DFT results

TlHf2C MAX phase
functional: r²SCAN
phonon-limited resistivity at 300 K along the best direction: 8.57 μΩ cm
ratio of the highest to the lowest resistivity by direction: 6.27
phonon-limited resistivity at 77 K by Ziman's formula in r2SCAN: 1.91 μΩ cm
rise of the phonon-limited resistivity with temperature at 300 K in r2SCAN: 0.384 % per K
Drude lifetime of the electrons at 300 K in r2SCAN: 23.5 fs
plasma energy in r2SCAN: 4.18 eV